Crystal; Symmetry; System; Functional; Calculated band gap [eV]; measured
Mg30FeVO32; P4/mmm, No. 123; -; HSE06 hybrid DFT; 3.18; -
Pb3SeTe2; Immm, No. 71; -; LC-ωPBE; 4.28; -
Ag2In2STe3; C2, No. 5; pressure: 1.5 GPa; rSCAN; 0.64; -
V3CrIr4; Cmmm, No. 65; -; r2SCAN meta-GGA; 0.00; -
ZrTa3Pt2Ge4; Cm, No. 8; under uniaxial strain of +1% in the [001] direction; HSE06 hybrid DFT; 0.00; -
MgTiF6; R-3; -; HISS; 8.04; -
RbAg5F8; C2/m, No. 12; -; HSE06 hybrid DFT; 0.20; -
KAg11V4O16; Pbca; -; B3LYP; 2.84; -
columbite calcium metaniobate; -; -; HSE06+D3; 5.41; -
Ca2PdAu; Fm-3m; -; HSE06 hybrid DFT; 0.00; -
NaTlS3; Cm; -; r²SCAN+rVV10; 1.33; -
NpAm6O12; R-3, No. 148; -; HSE06 hybrid DFT; 1.33; -
MgIn6Sn2; P-3m1; (11-20) surface, 10.3 Å film; DFT (PBEsol); 0.00; -
Pb3HgSTe3; R3m; -; HSE06 hybrid DFT; 0.49; -
Sn3Ge5; P-43m; -; DFT-LDA; 0.00; -
IrCoRhAl4; Amm2; +1% biaxial strain in the (001) plane; HSE06 hybrid DFT; 0.00; -
Au2BrI; P-421m; +0.5% uniaxial strain along [110]; evGW0@r²SCAN; 2.59; -
C6H9ClN2O2; C2/c; -; HSE06 hybrid DFT; 5.46; -
Tl6PbBr8; R-3, No. 148; -; HSE06 hybrid DFT; 3.62; -
Ca2MnPt3; R-3m; -; r2SCAN meta-GGA; 0.00; -
4H-zinc sulphide; P63mc, No. 186; +1% biaxial strain parallel to (11-20); GW (G0W0@r²SCAN); 3.41; unstrained ZnS (4H, P63mc): band gap = 3.85 eV
LaRu2B2; I4/mmm, No. 139; -; rMS-RPBEl; 0.00; -
Sr4Bi2O; I4mm, No. 107; -; HSE06 hybrid DFT; 1.43; -
C14 LuMg2; -; -; r2SCAN meta-GGA; 0.00; -